{"compound": "PtPdIn", "space_group": "C2/m", "method": "r2SCAN+SOC", "remark": "doubtful: it includes the strain energy of another functional's geometry", "formation energy [eV per atom]": -0.50}